DFT results

Zr3O5(O2) [#14] was studied in r2SCAN+rVV10, where its net magnetic moment equals 0.00 μB/formula unit.